r²SCAN run on InScMo2O8 (space group P-3m1) finished: frequency of the lowest Γ-point optical mode (negative values denote imaginary frequencies) = 26.23 1/cm, mean electronic dielectric constant ε∞ = 3.624, directionally averaged long-wavelength refractive index = 1.904